Simulation summary

crystal	space group	system	method	remark	result
Gd₄ReBr₄	P4/ncc, #130	-	r2SCAN+rVV10	-	ab-plane hole mass 5.5 m_0; hole effective mass along c 0.64 m_0
Hf₃C	Immm, #71	-	rev-vdW-DF2	-	density 12.60 g/cc; energy relative to the most stable decomposition products 108 meV per atom; density of states at the Fermi energy 0.85 per eV per atom
Ba (110) bonded to Zr-terminated ZrB₂ (0001)	-	-	r2SCAN+rVV10	-	work of separation W_sep 1.74 J m⁻²; W_adh (upper limit 2 × metal surface energy) 0.80 J m⁻²; θc 0 degrees; equilibrium interface separation deq 3.23 Å
Na₂BiAsSe₄	P2/m, #10	-	r2SCAN+rVV10	-	bismuth 6s occupation number per atom 2.0; occupied Bi 6s band center relative to the valence band maximum -9.87 eV; bismuth 6p occupation number per atom 2.3; arsenic 4s occupation number per atom 2.0; occupied As 4s band center relative to the valence band maximum -9.88 eV; arsenic 4p occupation number per atom 2.6
LuFe2O4	Pm	-	HSE06	-	high-frequency dielectric constant 6.92; refractive index 2.63; Δn 1.179; reflectance in the transparent region below the gap 0.202; αe 12.4 Å³ per formula unit
CsRbBi₂S₄	C2, #5	(100) facet, 19.6 Å thick film	PET-MAD-S 1.6 (machine-learned potential)	-	surface formation energy 0.2 J m⁻²
ScAs₃S₆	P2₁/m, #11	free holes	r2SCAN+SOC	The undoped crystal's own electrons and holes change the coefficient by 10 μV/K or more up to 10¹⁸ per cm³ at 600 K and up to 10¹⁹ at 900 K, and the second set's often at heavier doping and lower temperature too. Those values, of which some even have their sign reversed, hang on the gap, and on giving electrons and holes the same relaxation time. r2SCAN usually makes a gap too narrow. HSE06 gives these bands a gap of 1.25 eV	600 K Seebeck coefficient when doped to 1e+18 carriers per cubic centimeter 602 μV/K; 600 K Seebeck coefficient when doped to 1e+19 carriers per cubic centimeter 422 μV/K; 600 K Seebeck coefficient when doped to 1e+20 carriers per cubic centimeter 224 μV/K; 600 K Seebeck coefficient when doped to 1e+21 carriers per cubic centimeter 29 μV/K
HfZr₂Ni₂	P4/mbm, #127	-	r2SCAN	-	magnetic moment 0.0 Bohr magnetons per atom
Ca₂MgAg₃	P6₃/mmc, #194	-	r2SCAN	-	Ca 3d partial density of states at the Fermi level per eV per Ca atom 0.68; Ag 4d partial density of states at the Fermi level per eV per Ag atom 0.037
Na₂CdPbS₂Se₂	Fmm2, #42	-	r2SCAN	-	formation energy from the elements -0.8 eV/atom
cubic ZnSe	-	pair made of hydrogen in an interstitial position and a zinc vacancy	HSE06	-	E_bind (Fermi energy at mid-gap, positive means attraction) 1.88 eV; E_bind (Fermi energy at the conduction band edge, positive means attraction) 0.48 eV; E_bind (neutral defects, positive means attraction) 3.11 eV
MgBe₂Te₃	Cc, #9	-	PET-OMat-S+D3(BJ) (machine-learned potential)	-	volume 25 A^3/atom